Formula  Space group  System  experimental value  Theory  Remark  Result
ZnCdC2N4  R-3m, no. 166  1:1 superlattice  -  PET-MAD-S 1.6 (machine-learned potential)  -  C44 22.90 GPa; Hill-averaged Poisson ratio 0.372; speed of sound (longitudinal, polycrystalline) 5.704 km s⁻¹; transverse elastic wave velocity in the polycrystal 2.574 km s⁻¹; elastic-constant Debye temperature T_D 379.5 K
HfCuB  Cmcm, no. 63  -  -  r2SCAN meta-GGA  -  σ_abs/V for a small spherical nanoparticle in water at λ = 400–700 nm 11 μm²/μm³; σ_abs/V for a small spherical nanoparticle in water at λ = 700–1350 nm 5.1 μm²/μm³
hafnium oxide(010) surface  Pbcn, no. 60  slab thickness = 11.4 Å  -  GGA-PBEsol  -  surface energy per unit area 1.39 J m-2
Ba2AgZn4Si3  P-4m2, no. 115  -  -  r2SCAN meta-GGA  -  principal component of the electric field gradient at the barium site 3.69 ×10²¹ V/m²; quadrupole asymmetry parameter for barium 0.69; Ba quadrupolar coupling magnitude 21.1 MHz; highest Ba NQR frequency 11.3 MHz; principal component of the electric field gradient at the silver site 10.1 ×10²¹ V/m²; quadrupole asymmetry parameter for silver 0.00
YCo3GeB  P6/mmm, no. 191  -  -  r2SCAN+SOC  -  orbital moment of Co for c-axis magnetisation 0.005 μ_B
ordered SnTe0.5S1.5  R-3m, no. 166  -  -  HSE06 hybrid DFT  -  average volume per atom 26.2 Å³ per atom
corundum-type vanadium sesquioxide  R-3c, no. 167  +1.6% uniaxial deformation along [0001]  unstrained V2O3 (R-3c): ordered moment 1.2 μB (for V)  SOGGA11  -  density of states within about 0.2 eV of the Fermi energy 0.603 states/eV per atom; spin polarization near E_F 52.95 %; maximum local spin moment 1.058 μ_B
SrCoSn2  Cmcm, no. 63  -  -  r2SCAN meta-GGA  -  Co quadrupolar coupling magnitude 47.2 MHz; highest Co NQR frequency 10.1 MHz; principal component of the electric field gradient at the tin site 12.5 ×10²¹ V/m²; quadrupole asymmetry parameter for tin 0.27
C20H15AuN2Sn  C2/c  -  -  r2SCAN+rVV10  -  effective mass m_n* for electrons 7° away from the c axis 2.4 mₑ; m_n* at 7° to the bc-plane normal 9.6 mₑ; effective electron mass in the b direction 46 mₑ
ordered CdTe0.25Se0.75  R3m, no. 160  Cd vacancy, on the 3a site, fractional coordinates 0, 0, 0  -  HSE06 hybrid DFT  further charges may be stable  charge-state transition level (2-/-) referenced to the VBM 0.82 eV; charge-state transition level (2-/-) under the CBM 0.10 eV
RbSnP2S7  C2, no. 5  -  -  r2SCAN+rVV10  -  mean Rb Bader volume 29.3 Å³; mean Sn Bader volume 18.2 Å³; mean P Bader volume 10.2 Å³; mean S Bader volume 30.3 Å³
Y6Sb5Se  C2/m  (010) surface, 12.8 Å film  -  GGA-PBEsol  -  density of states within about 0.2 eV of the Fermi energy 0.352 states/eV per atom
zinc hexafluorotitanate  R-3, no. 148  F vacancy, optimal growth conditions for forming the defect  -  r2SCAN with HSE06 band edges  -  energy of defect formation with the Fermi level at the gap centre -0.82 eV
V5O6  C2/m, no. 12  element: Li  -  r2SCAN meta-GGA  -  average binding energy of interstitial Li 1.23 eV; average Li insertion potential vs. Li metal 1.23 V; volume increase of the Li-filled structure relative to the unfilled host 3.1 %; decomposition energy after filling with lithium (negative if stable) 16 meV atom⁻¹; maximum strain on full Li insertion 2.1 %
CsCl-type LaHg  -  -  -  r2SCAN meta-GGA  without LO-TO splitting  highest phonon wavenumber at q = 0 (without LO–TO splitting) 77 1/cm
Sc4Co3Ga  P4/mmm, no. 123  -  -  r2SCAN meta-GGA  -  log-log slope of magnetic moment versus volume 1.68; bulk modulus 94.9 GPa